{"compound": "F-43m GaP(100) on Fm-3m MnSe(100)", "method": "r2SCAN+rVV10 with HSE06 band edges", "valence band offset Ev(film) − Ev(substrate) [eV]": 0.12, "conduction band offset Ec(film) − Ec(substrate) [eV]": 0.13}
{"compound": "Ba3Sr3Cr5O15", "space_group": "P1", "method": "PBE+U", "length of lattice vector a [Å]": 7.258, "cell length b [Å]": 7.260, "c lattice constant [Å]": 7.260}
{"compound": "Y₂Ni₁₂As₇ (yttrium nickel arsenide)", "space_group": "P6̄, no. 174", "system": "(101̄0) face, NiAs termination above Ni", "method": "DFT-r2SCAN", "work function Φ [eV]": 4.78}
{"compound": "CsK2Ag3Sb2", "space_group": "R-3m", "method": "DFT-r2SCAN", "lowest optical-branch frequency at the BZ center (negative for an imaginary mode) [1/cm]": 48.62, "direction-averaged optical dielectric constant": 7.417, "n∞ (orientational average)": 2.724}
{"compound": "TiRhAuZn", "space_group": "P4mm", "method": "DFT-r2SCAN", "plasma frequency ωp [eV]": 4.36, "square root of the mean-square Fermi velocity [×10⁵ m/s]": 4.34, "electrical resistivity times electron MFP [×10⁻¹⁶ Ω m²]": 12.4, "ωp,min [eV]": 4.27, "ħω_p (max) [eV]": 4.55, "ρ0λ along the best axis [×10⁻¹⁶ Ω m²]": 11.7}
{"compound": "1L-GaS/1L-MoS₂", "method": "r2SCAN+rVV10 with HSE06 band edges", "remark": "this method failed a lab check: barrier for holes", "valence band offset Ev(bottom layer) − Ev(top layer) [eV]": 0.582}
{"compound": "TlNb(PO₄)₂", "space_group": "C2/m, no. 12", "method": "DFT-r2SCAN", "E_f [eV atom⁻¹]": -2.40}
{"compound": "MnPt₈ intermetallic", "space_group": "I4/mmm, no. 139", "system": "+4.5% [100]/[001] shear strain", "method": "r2SCAN+rVV10", "DOS within ~0.2 eV of EF [states/eV per atom]": 0.948, "spin polarization P close to the Fermi level [%]": 16.08, "maximum spin magnetic moment on a single atom [Bohr magnetons]": 4.085, "E_strain [meV per atom]": 11.06, "shear stress component [GPa]": 5.239}
{"compound": "struvite-type TlMgAsO₄·6H₂O", "method": "DFT-r2SCAN", "remark": "signs depend on the cell's orientation", "NLO coefficient d33 [pm/V]": -2.04, "NLO coefficient d32 [pm/V]": 1.40, "NLO coefficient d31 [pm/V]": 0.15}
{"compound": "Ba2Cu3Sn5", "space_group": "Ibam", "method": "DFT-r2SCAN", "total magnetic moment per atom [Bohr magnetons per atom]": 0.00}
{"compound": "HfTi₂SSe₅", "space_group": "P3m1, no. 156", "method": "HSE06+D3(BJ)", "remark": "doubtful", "calculated direct band gap [eV]": 0.662}
{"compound": "HgCdS2", "space_group": "P-4m2", "method": "DFT-HSE06", "calculated band gap Eg [eV]": 1.23}
{"compound": "Co(PO4)(OH)", "space_group": "P-1", "method": "r2SCAN+U", "conduction-band effective mass [m0]": 8.60}
{"compound": "Gd₂W₂O₇ (gadolinium tungsten oxide)", "space_group": "I4₁/a, no. 88", "method": "r2SCAN+U", "total magnetic moment per atom [Bohr magnetons per atom]": 1.64}
{"compound": "ScZr₂In intermetallic", "space_group": "I4/mmm, no. 139", "method": "r2SCAN+rVV10", "E_f [eV atom⁻¹]": -0.31}
{"compound": "L12 CrPt₃", "space_group": "Pm3̄m, no. 221", "method": "BEEF-vdW", "DOS within ~0.2 eV of EF [states/eV per atom]": 1.202, "average Fermi velocity [10⁵ m/s]": 3.234, "spin polarization P close to the Fermi level [%]": 54.55, "maximum spin magnetic moment on a single atom [Bohr magnetons]": 2.741, "experimental value": "ordered moment 2.22 μB (for Cr, 300 K, ordered alloy)"}
{"compound": "C₆H₁₆F₆N₂OTi", "space_group": "P1̄, no. 2", "method": "r2SCAN+rVV10", "distance between the nearest hydrogen and oxygen atoms [Å]": 0.97, "distance between the nearest nitrogen and hydrogen atoms [Å]": 1.03, "distance between the nearest hydrogen and carbon atoms [Å]": 1.08, "distance between the nearest hydrogen and fluorine atoms [Å]": 1.71, "distance between the nearest titanium and fluorine atoms [Å]": 1.86}
{"compound": "C₁₀H₄Cl₂N₄S₄", "space_group": "P2₁/c, no. 14", "method": "r2SCAN+rVV10", "number of electrons in occupied 3p states per S atom": 3.7, "occupied S 3p band centre relative to the VBM [eV]": -4.30, "number of electrons in occupied 3p states per Cl atom": 5.0, "occupied Cl 3p band centre relative to the VBM [eV]": -4.32}
{"compound": "monoclinic Al₂O₃ (100) on a ZnGeAs₂ (100) substrate", "method": "r2SCAN+rVV10", "work per unit area to separate the interface into two free surfaces [J/m^2]": 0.35, "smallest cross-interface atomic separation [Å]": 2.25, "interface dipole [eV]": -0.59}
{"compound": "Ti7O13", "space_group": "C2/m", "method": "DFT-r2SCAN", "bulk modulus K [GPa]": 185}
{"compound": "monoclinic hafnium oxide", "space_group": "P2₁/c, no. 14", "system": "complex formed by an Y atom occupying a Hf lattice site and a Sr atom occupying a Hf lattice site (Y_Hf–Sr_Hf)", "method": "DFT-HSE06", "remark": "the host may rearrange around Sr_Hf–Y_Hf(-1)", "(−/3−) transition level above the valence band [eV]": 1.61, "(−/3−) transition level below the conduction band [eV]": 4.08}
{"compound": "Ag2NiCr3Se8", "space_group": "R-3m", "system": "(10-11) surface, ending in half a plane of Cr over Ag", "method": "DFT-r2SCAN", "surface energy γ [J/m^2]": 0.68}
{"compound": "Li₂ScTiO₄ (lithium scandium titanium oxide)", "space_group": "Imm2, no. 44", "method": "r2SCAN+U", "mean Li Bader volume [Å3]": 2.9, "mean Sc Bader volume [Å3]": 8.1, "mean Ti Bader volume [Å3]": 8.1, "mean O Bader volume [Å3]": 13.8}
{"compound": "ordered W₀.₇₅Mo₀.₂₅BSe₂.₇₅S₀.₂₅", "space_group": "P3̄m1, no. 164", "method": "r2SCAN+rVV10", "shear elastic modulus [GPa]": 30, "elastic modulus [GPa]": 75}